{"compound": "FeNi4P", "space_group": "C2/m", "method": "r²SCAN", "unit cell volume [Å³]": 128.0, "number of formula units Z": 2}
{"compound": "ZrMnAl", "space_group": "No. 63", "method": "r²SCAN", "volume of the unit cell [Å³]": 415.9, "number of formula units Z": 8}
{"compound": "MnIr3", "space_group": "No. 59", "method": "r²SCAN", "cell volume V (8 atoms) [Å³]": 111.4, "volume per atom [Å³]": 13.92}
{"compound": "Lu4Au3Li", "space_group": "No. 123", "method": "HSE12s", "volume of the conventional unit cell (Z = 1) [Å³]": 181.2, "volume per atom [Å³]": 22.65}